At the r2SCAN level, RaPbZrTiO6 [P4mm] shows a formation energy relative to the convex hull of 39 meV atom⁻¹, an energy of cohesion of 6.16 eV atom⁻¹, a density of 7.74 g/cc and an energy of formation including the spin-orbit interaction of -2.961 eV atom⁻¹. At the r2SCAN+rVV10 level, potassium lead bromide (KPb2Br5) [I4/mcm] shows a formation energy relative to the convex hull of 0.0 meV atom⁻¹, an energy of cohesion of 3.12 eV atom⁻¹, a density of 5.75 g/cc and an energy of formation including the spin-orbit interaction of -1.234 eV atom⁻¹. When KPb2Br5 (monoclinic, P21/c) is measured, the density is 5.619 g/cm³. At the r2SCAN level, stannite Cu2ZnSiS4 shows a formation energy relative to the convex hull of 0.0 meV atom⁻¹, an energy of cohesion of 3.89 eV atom⁻¹ and a density of 4.05 g/cc. In the lab, Cu2ZnSiS4 (orthorhombic, Pmn21) shows a density of 3.94 g/cm³. According to r2SCAN, calcium lanthanum tantalum nitride (CaLa2Ta2N6) [I4/mmm] has a formation energy relative to the convex hull of 14 meV atom⁻¹, an energy of cohesion of 6.50 eV atom⁻¹, a density of 7.79 g/cc and an energy of formation including the spin-orbit interaction of -1.538 eV atom⁻¹. According to r2SCAN, CuZnP4O12 [C2/c] has a formation energy relative to the convex hull of 8 meV atom⁻¹, an energy of cohesion of 5.03 eV atom⁻¹ and a density of 3.50 g/cc. According to r2SCAN+rVV10, 1T-TiS2 [P-3m1] has a formation energy relative to the convex hull of 0.0 meV atom⁻¹, an energy of cohesion of 5.20 eV atom⁻¹ and a density of 3.22 g/cc. In the lab, it shows a cohesive energy of 4.94 eV per atom (heats of formation) and a density of 3.242 g/cm³ (CdI2 type, single crystal, measured density). At the r2SCAN+rVV10 level, NH4CdCl3 [Pnma] shows a formation energy relative to the convex hull of 0.0 meV atom⁻¹, an energy of cohesion of 3.11 eV atom⁻¹ and a density of 3.01 g/cc. Experimentally, it has a density of 2.93 g/cm³. According to r2SCAN+rVV10, cesium sodium mercury iodide (CsNaHg2I6) [R-3] has a formation energy relative to the convex hull of 74 meV atom⁻¹, an energy of cohesion of 2.00 eV atom⁻¹, a density of 4.44 g/cc and an energy of formation including the spin-orbit interaction of -0.786 eV atom⁻¹. According to r2SCAN+rVV10, silver beryllium chloride (Ag2BeCl4) [I-42m] has a formation energy relative to the convex hull of 37 meV atom⁻¹, an energy of cohesion of 3.29 eV atom⁻¹ and a density of 4.17 g/cc. At the r2SCAN+rVV10 level, Ag2SnTeS2 [Imm2] shows a formation energy relative to the convex hull of 67 meV atom⁻¹, an energy of cohesion of 3.31 eV atom⁻¹, a density of 5.44 g/cc and an energy of formation including the spin-orbit interaction of -0.230 eV atom⁻¹. According to r2SCAN+rVV10, LaBiOS2 [P4/nmm] has a formation energy relative to the convex hull of 0.0 meV atom⁻¹, an energy of cohesion of 5.14 eV atom⁻¹, a density of 6.26 g/cc and an energy of formation including the spin-orbit interaction of -1.926 eV atom⁻¹. At the r2SCAN+rVV10 level, CmAt3 [R-3] shows a formation energy relative to the convex hull of 6 meV atom⁻¹, a density of 7.82 g/cc, a total magnetic moment of 0.00 μB per formula unit and an energy of formation including the spin-orbit interaction of -1.097 eV atom⁻¹.